Calculated properties

Zr-Fe-Sn compound Zr₆FeSn₂ [P-62m, #189] by r2SCAN meta-GGA -> unit cell volume 194.2 Å³, number of atoms in the cell 9
barium ruthenium magnesium nitride (Ba₂RuMgN) [P4/mmm, #123] by r2SCAN meta-GGA -> cell volume (Z = 1) 132.4 Å³
Ca-Zr-Ir-Zn compound Ca₇ZrIrZn [P4/nmm, #129] by r2SCAN meta-GGA -> cell volume V 697.8 Å³, number of formula units Z 2
Mg-Pd-Al compound Mg₂Pd₂Al [Immm, #71] by DFT (PBEsol) -> unit cell volume (Z = 2) 171.8 Å³
cadmium zinc telluride (CdZn₃Te₄) [Cm, #8] by Stillinger-Weber (force field) -> cell volume V 475.0 Å³, number of atoms in the cell 16
zinc niobium fluoride (ZnNbF₆) [P312, #149] by DFT-LDA -> cell volume V (8 atoms) 94.89 Å³
Li-Pb compound Li₃Pb [Fm-3m, #225] by revTPSS -> volume of the conventional unit cell 298.1 Å³, number of formula units Z 4, volume per atom 18.63 Å³
lithium chromium nitride (Li₄CrN₃) [C2/m, #12] by r2SCAN meta-GGA -> cell volume V (Z = 4) 315.5 Å³
ScGe₂SbSe₅ [P3m1, #156] by r2SCAN+rVV10 -> cell volume 215.0 Å³, number of formula units Z 1
W3MoC4 [P-6m2] by r2SCAN meta-GGA -> unit cell volume 83.20 Å³, number of formula units Z 1
sodium vanadium oxide (NaV₂O₄) [C2/c, #15] by r2SCAN meta-GGA -> conventional cell volume 326.2 Å³, number of formula units Z 4
NaMn3Ti2Ta2O12 [P-1] by r2SCAN meta-GGA -> conventional cell volume 879.2 Å³, number of formula units Z 4